Calculated properties

Task: estimate the PBEsol result for SrAl₂O₄ in P2₁.
Answer: formation energy from the elements -3.09 eV/atom
Experimentally, SrAl2O4 (P21) has a formation enthalpy of -554.98 kcal/mol (298 K).

Q: What does PBEsol give for HfZrCoSi2 in I-4m2?
A: The Hill-averaged Young's modulus is 106.1 GPa, the elastic tensor component C11 is 196.4 GPa, the elastic tensor component C12 is 124.6 GPa, the elastic tensor component C13 is 114.3 GPa, the elastic tensor component C33 is 243.9 GPa and the elastic tensor component C44 is 25.61 GPa.